InAl (Pmmn) by SG4 => conventional cell volume 88.15 Å³, number of formula units Z 2